First-principles data

r2SCAN+rVV10 run on CdHg4S2Se3 (Imm2, no. 44) finished: volume = 27.5 Å³ per atom